{"compound": "Rb₂Sb₂Se₃S", "space_group": "P1", "system": "Se-site N, Wyckoff site 1a, x = 0.8, y = 0.63, z = 0.46", "method": "r2SCAN+rVV10 with HSE06 band edges", "remark": "further charges may be stable", "unpaired electrons (charge 0)": 1, "unpaired electrons (charge -1)": 0.00}
{"compound": "Y₂ZnO₄", "space_group": "C2/m", "system": "O-site vacancy, crystallographic site 4i, (x, y, z) = (0.08, 0, 0.65)", "method": "r2SCAN with HSE06 band edges", "remark": "further charges may be stable", "unpaired electrons (charge +2)": 0.00, "unpaired electrons (charge +1)": 1, "unpaired electrons (charge 0)": 0.00}
{"compound": "BaSbO2F", "space_group": "Cmcm", "system": "F vacancy", "method": "r2SCAN with HSE06 band edges", "remark": "further charges may be stable", "unpaired electrons (charge +1)": 0.00, "unpaired electrons (charge 0)": 1}
{"compound": "GaN", "system": "N-site Si", "method": "r2SCAN with HSE06 band edges", "unpaired electrons (charge +3)": 0.00, "unpaired electrons (charge +2)": 3, "unpaired electrons (charge +1)": 2, "unpaired electrons (charge 0)": 1, "unpaired electrons (charge -1)": 0.00}
{"compound": "C14H10Br2Cu2N4", "space_group": "C2/c", "system": "O on N's site, site 8f at 0.07 0.27 0.09", "method": "r2SCAN+rVV10 with HSE06 band edges", "remark": "further charges may be stable", "unpaired electrons (charge 0)": 1}
{"compound": "beta-InSe", "space_group": "P63/mmc", "system": "N on Se's site", "method": "r2SCAN+rVV10 with HSE06 band edges", "unpaired electrons (charge 0)": 1, "unpaired electrons (charge -1)": 0.00}
{"compound": "rhombohedral DyOF", "system": "O-site Cl", "method": "r2SCAN with HSE06 band edges", "unpaired electrons (charge +1)": 0.00, "unpaired electrons (charge 0)": 1, "unpaired electrons (charge -1)": 0.00}
{"compound": "ZnAlSbTe", "space_group": "R3m", "system": "Zn-site vacancy", "method": "r2SCAN+rVV10 with HSE06 band edges", "remark": "further charges may be stable", "unpaired electrons (charge -1)": 1, "unpaired electrons (charge -2)": 0.00}
{"compound": "Bi₄V₂O₁₁", "space_group": "P-1", "system": "vanadium-site Mo", "method": "r2SCAN with HSE06 band edges", "remark": "further charges may be stable", "unpaired electrons (charge +1)": 0.00, "unpaired electrons (charge 0)": 1}
{"compound": "K2AgSb3O9", "space_group": "Pn-3", "system": "Cr on Sb's site", "method": "r2SCAN with HSE06 band edges", "unpaired electrons (charge +1)": 0.00, "unpaired electrons (charge 0)": 1, "unpaired electrons (charge -1)": 2, "unpaired electrons (charge -2)": 3}
{"compound": "chalcopyrite CuGaTe₂", "space_group": "I-42d", "system": "antisite Cu on the Ga sublattice", "method": "r2SCAN+rVV10 with HSE06 band edges", "remark": "further charges may be stable", "unpaired electrons (charge 0)": 0.00, "unpaired electrons (charge -1)": 1, "unpaired electrons (charge -2)": 0.00}
{"compound": "Na₂Cu₂ZrS₄", "space_group": "C2/m", "system": "Zr-site vacancy", "method": "r2SCAN with HSE06 band edges", "unpaired electrons (charge -3)": 1}
{"compound": "WO3", "space_group": "Pbcm", "system": "W vacancy", "method": "r2SCAN with HSE06 band edges", "remark": "The perfect crystal gains by a distortion that a defect or a carrier set off in the larger supercell, so it is probably unstable at 0 K, and these numbers are for the undistorted form", "unpaired electrons (charge +1)": 1, "unpaired electrons (charge 0)": 0.00, "unpaired electrons (charge -1)": 1, "unpaired electrons (charge -2)": 2, "unpaired electrons (charge -6)": 0.00}
{"compound": "CsScMo₂O₈", "space_group": "P-3m1", "system": "antisite Mo on the Sc sublattice", "method": "r2SCAN with HSE06 band edges", "remark": "further charges may be stable", "unpaired electrons (charge +3)": 0.00, "unpaired electrons (charge +2)": 1, "unpaired electrons (charge +1)": 2, "unpaired electrons (charge 0)": 3}
{"compound": "Ca₂Hf₇O₁₆", "space_group": "R-3", "system": "Hf-site vanadium, Wyckoff site 3a, x = 0, y = 0, z = 0", "method": "r2SCAN with HSE06 band edges", "remark": "further charges may be stable", "unpaired electrons (charge +1)": 0.00, "unpaired electrons (charge 0)": 1, "unpaired electrons (charge -1)": 2, "unpaired electrons (charge -2)": 3}
{"compound": "Ruddlesden-Popper Ba₂ZrS₄", "system": "Zr-site Al", "method": "r2SCAN+rVV10 with HSE06 band edges", "remark": "The perfect crystal gains by a distortion that a defect or a carrier set off in another calculation, so it is probably unstable at 0 K, and these numbers are for the undistorted form", "unpaired electrons (charge +1)": 2, "unpaired electrons (charge 0)": 1, "unpaired electrons (charge -1)": 0.00}
{"compound": "ordered Mg₀.₅Zn₀.₅Se", "space_group": "Pmn2₁", "system": "Zn-site vacancy", "method": "r2SCAN+rVV10 with HSE06 band edges", "unpaired electrons (charge +2)": 0.00, "unpaired electrons (charge -1)": 1, "unpaired electrons (charge -2)": 0.00}
{"compound": "Ba₂CaWO₆", "space_group": "I4/m", "system": "interstitial H", "method": "r2SCAN with HSE06 band edges", "remark": "further charges may be stable", "unpaired electrons (charge +1)": 0.00, "unpaired electrons (charge 0)": 1}
{"compound": "CuMgVO4", "space_group": "Cmcm", "system": "V vacancy", "method": "r2SCAN with HSE06 band edges", "unpaired electrons (charge -1)": 4, "unpaired electrons (charge -2)": 3, "unpaired electrons (charge -3)": 2}
{"compound": "Ba₅V₃O₁₂F apatite", "system": "O-site vacancy, crystallographic site 12i, (x, y, z) = (0.09, 0.35, 0.58)", "method": "r2SCAN with HSE06 band edges", "remark": "further charges may be stable", "unpaired electrons (charge +2)": 0.00, "unpaired electrons (charge +1)": 1, "unpaired electrons (charge 0)": 0.00}
{"compound": "AgAuCl₄", "space_group": "C2/c", "system": "Au-site vacancy", "method": "r2SCAN+rVV10 with HSE06 band edges", "remark": "further charges may be stable", "unpaired electrons (charge +1)": 0.00, "unpaired electrons (charge 0)": 1, "unpaired electrons (charge -1)": 2}
{"compound": "CaMgP2O7", "space_group": "P-1", "system": "N on O's site, site 2i at 0.22 0.89 0.02", "method": "r2SCAN with HSE06 band edges", "unpaired electrons (charge +1)": 0.00, "unpaired electrons (charge 0)": 1, "unpaired electrons (charge -1)": 0.00}
{"compound": "Dy(IO3)3", "space_group": "P21/c", "system": "interstitial O", "method": "r2SCAN with HSE06 band edges", "unpaired electrons (charge +3)": 1, "unpaired electrons (charge +2)": 2, "unpaired electrons (charge +1)": 1, "unpaired electrons (charge 0)": 0.00, "unpaired electrons (charge -1)": 1, "unpaired electrons (charge -2)": 0.00}
{"compound": "celestine (SrSO4)", "space_group": "Pnma", "system": "Cl on O's site, site 4c at 0.2 0.25 0.54", "method": "r2SCAN with HSE06 band edges", "unpaired electrons (charge +1)": 0.00, "unpaired electrons (charge 0)": 1, "unpaired electrons (charge -1)": 0.00}